DFT results

quartz (SiO2) in P3221, No. 154, Zr–Na complex (Zr_Si–Na_i) by hybrid DFT (HSE06) → metastable (+/0) thermodynamic transition level above the valence band edge 6.47 eV, metastable (+/0) thermodynamic transition level below the conduction band edge 1.31 eV
β-Si3N4 in P63/m, C on Si's site next to Mg on Si's site by PBE0 → metastable (2-/3-) thermodynamic transition level above the valence band edge 5.39 eV
anatase TiO2, Mg–Nb complex (MgTi–NbTi) by hybrid DFT (HSE06) (remark: the host may rearrange around Mg_Ti–Nb_Ti(+1)) → metastable (+/0) thermodynamic transition level above the valence band edge 1.16 eV, metastable (+/0) thermodynamic transition level below the conduction band edge 2.49 eV
rutile GeO2 in P42/mnm, vacancy of Ge next to a vacancy of O by DFT (r2SCAN) (remark: v_Ge–v_O can rearrange into a lower defect) → metastable (0/-) thermodynamic transition level above the valence band edge 0.32 eV
alpha-GaN, P–P complex (PN–PN) by DFT (r2SCAN) → metastable (2+/+) thermodynamic transition level above the valence band edge 0.19 eV, metastable (+/0) thermodynamic transition level above the valence band edge 0.39 eV
monoclinic HfO2 in P21/c, No. 14, Lu–S complex (LuHf–SO) by hybrid DFT (HSE06) (remark: a level of Lu_Hf–S_O may be missing) → metastable (+/0) thermodynamic transition level above the valence band edge 2.73 eV, metastable (+/0) thermodynamic transition level below the conduction band edge 2.95 eV, metastable (0/-) thermodynamic transition level above the valence band edge 1.89 eV, metastable (0/-) thermodynamic transition level below the conduction band edge 3.80 eV
MgO in Fm-3m, Al on Mg's site next to B on Mg's site by PBE0 (remark: Al_Mg–B_Mg(-1) has rearranged away from the named sites; Al_Mg–B_Mg can rearrange into a lower defect) → metastable (0/-) thermodynamic transition level above the valence band edge 6.12 eV, metastable (-/2-) thermodynamic transition level above the valence band edge 6.74 eV
diamond cubic Si in Fd-3m, Sb on Si's site next to interstitial H by hybrid DFT (HSE06) → metastable (2+/+) thermodynamic transition level above the valence band edge 0.64 eV, metastable (2+/+) thermodynamic transition level below the conduction band edge 0.50 eV
wurtzite BeO in P63mc, B on Be's site next to a vacancy of O by hybrid DFT (HSE06) (remark: B_Be–v_O can rearrange into a lower defect) → metastable (0/-) thermodynamic transition level above the valence band edge 6.69 eV, metastable (0/-) thermodynamic transition level below the conduction band edge 2.88 eV, metastable (-/2-) thermodynamic transition level above the valence band edge 8.30 eV, metastable (-/2-) thermodynamic transition level below the conduction band edge 1.27 eV
HfSiO4 in I41/amd, B on Si's site next to N on O's site by DFT (r2SCAN) → metastable (3+/2+) thermodynamic transition level above the valence band edge 1.34 eV, metastable (0/-) thermodynamic transition level above the valence band edge 1.65 eV